DFT results

CaYAgSe<sub>2</sub>S (space group Cmcm, orthorhombic) by r2SCAN → principal component of the electric field gradient at the yttrium site 3.26 ×10²¹ V/m², η<sub>Q</sub>(Y) 0.06, principal component of the electric field gradient at the selenium site 10.3 ×10²¹ V/m², η<sub>Q</sub>(Se) 0.00, principal component of the electric field gradient at the sulfur site -3.75 ×10²¹ V/m², η<sub>Q</sub>(S) 0.47